crystal, space group, case, theory, result
P-1 Nb2Se9(010) on P-4m2 AlGaAs2(100) [zincblende (110)], -, -, r2SCAN+rVV10 with HSE06 band edges, valence-band edge of Nb₂Se₉ above that of AlGaAs₂ -0.28 eV; conduction-band edge of Nb₂Se₉ above that of AlGaAs₂ -0.54 eV
Co₃NbTi₂, "Imma, #74", -, r²SCAN, Curie temperature 526 K; mean-field ordering temperature 635 K; Curie-Weiss temperature θ_CW 629 K; magnon bandwidth 422 meV
Sr2Pd5Sn4, Fmmm, -, r²SCAN, imaginary part of the dielectric constant due to interband transitions at 0.5 eV 66; imaginary part of the dielectric constant due to interband transitions at 0.75 eV 48; imaginary part of the dielectric constant due to interband transitions at 1 eV 33; imaginary part of the dielectric constant due to interband transitions at 1.25 eV 22; imaginary part of the dielectric constant due to interband transitions at 1.5 eV 13; imaginary part of the dielectric constant due to interband transitions at 2 eV 10
Nb₃CN₂, "Immm, #71", +1.5% shear deformation between [010] and [001], r2SCAN+rVV10, mean density of states in a window of roughly ±0.2 eV centred on E_F 0.344 states/eV per atom
Y₂RbCsSe₄, "P6̄m2, #187", -, GGA-PBEsol, Debye temperature from elastic constants 231.5 K
Ge₅Si₄C₃, "Pm, #6", -, r²SCAN, shortest bond length from C to its first coordination sphere 1.588 Å; longest C–X distance (X = first-shell neighbor) 2.102 Å
Ga₂CuSc₂(100), "P4/mbm, #127", 12.9-Å-thick slab, GGA-PBEsol, vacuum work function 3.41 eV
Mo₃W, "Pm3̄n, #223", -, r²SCAN, imaginary part of the dielectric constant due to interband transitions at 0.5 eV 127; imaginary part of the dielectric constant due to interband transitions at 0.75 eV 89; imaginary part of the dielectric constant due to interband transitions at 1 eV 71; imaginary part of the dielectric constant due to interband transitions at 1.25 eV 63; imaginary part of the dielectric constant due to interband transitions at 1.5 eV 55; imaginary part of the dielectric constant due to interband transitions at 2 eV 36
FeCa₄O₅, "C2/m, #12", -, r2SCAN+U, 44 component of the elastic stiffness tensor in Voigt notation 68.2 GPa; 55 component of the elastic stiffness tensor in Voigt notation 81.2 GPa; 66 component of the elastic stiffness tensor in Voigt notation 75.7 GPa; 15 component of the elastic stiffness tensor in Voigt notation -9.6 GPa; 25 component of the elastic stiffness tensor in Voigt notation -4.6 GPa; 35 component of the elastic stiffness tensor in Voigt notation -8.8 GPa
MgCa₂Li₄Si₂N₆, "C2/m, #12", -, r²SCAN, wavenumber of the most intense infrared band 812 cm⁻¹; integrated IR intensity (strongest peak) 2233 km/mol; total integrated IR intensity 13245 km/mol; max. polar LO freq. 932 cm⁻¹
Hg₂CdMgTe₄, "I4̄2m, #121", -, HSE, calculated energy gap 1.05 eV
Be₃ZnSe₄, "P4̄3m, #215", substitutional lithium on the beryllium site, r2SCAN with HSE06 band edges, acceptor ionization energy (0/-1) 0.19 eV; charge-state transition level (0/-1) under the CBM 3.37 eV
La8Au2Al, Imm2, -, r²SCAN, imaginary part of the dielectric constant due to interband transitions at 3 eV 8.8; imaginary part of the dielectric constant due to interband transitions at 5 eV 5.4
ZrHfO, "P2₁/c, #14", -, r²SCAN, "unscreened plasma frequency 2.62 eV; v_F,rms 3.85 ×10⁵ m/s; resistivity–mean free path product (ρλ) 28.9 ×10⁻¹⁶ Ω m²; lowest plasma frequency ω_p 2.14 eV; largest principal plasma frequency 3.27 eV; ρ_0λ along the best axis 20.9 ×10⁻¹⁶ Ω m²"
FeMg₁₄CuO₁₆, "Pmmm, #47", -, r2SCAN+U, average Bader volume of Cu 9.3 Å3; average Bader volume of Mg 4.5 Å3; average Bader volume of Fe 8.3 Å3; average Bader volume of O 13.7 Å3
IrCuBa₂O₆, "I4/m, #87", at 300 kelvin, r²SCAN, lattice contribution to the thermal conductivity 3.4 W/m·K; monoisotopic lattice thermal conductivity 3.4 W/m·K; phonon thermal conductivity κ_ph in grains of size 100 nm 2.6 W/m·K; phononic thermal diffusivity 1.3 mm²/s; constant-volume heat capacity 2.60 MJ/(m³ K); anharmonic phonon linewidth as a percentage of phonon frequency (weighted by heat capacity) 3.4
Ag2Sn, C2/m, -, r²SCAN, imaginary part of the dielectric constant due to interband transitions at 0.5 eV 83; imaginary part of the dielectric constant due to interband transitions at 0.75 eV 70; imaginary part of the dielectric constant due to interband transitions at 1 eV 50; imaginary part of the dielectric constant due to interband transitions at 1.25 eV 34; imaginary part of the dielectric constant due to interband transitions at 1.5 eV 24; imaginary part of the dielectric constant due to interband transitions at 2 eV 16
Ag2SnSe2S, Cmc21, -, r2SCAN+rVV10, magnetic moment per atom 0.00 Bohr magnetons per atom
FeCuS₂, "I4̄2d, #122", -, r2SCAN and HSE06, max. polar LO freq. 400 cm⁻¹
InAuZr₄C₂, "P6̄m2, #187", -, r²SCAN, In 5p electron count per atom (filled states) 2.2; DOS-weighted average of E − E_F over occupied In 5p states -2.23 eV; C 2p electron count per atom (filled states) 3.3; DOS-weighted average of E − E_F over occupied C 2p states -3.22 eV
Rh₇Ti, "Fm3̄m, #225", -, r²SCAN, bulk elastic modulus 268 GPa
C₁₃H₁₁Cl₂N₂Sb, "P2₁/m, #11", -, r2SCAN+rVV10, energy above the convex hull 206 meV atom⁻¹; cohesive energy per atom 4.98 eV/atom; mass density 1.99 g/cm³; SOC-corrected formation energy -0.118 eV/atom
Ti₄CN₃(101̄), "P2/c, #13", "outermost layer Ti₄CN₃, subsurface Ti₄CN₃", r²SCAN, vacuum work function 3.06 eV
CuFeCs₂H₆, "P3̄m1, #164", -, r²SCAN, energy above the convex hull 15 meV atom⁻¹; cohesive energy per atom 2.55 eV/atom; mass density 4.11 g/cm³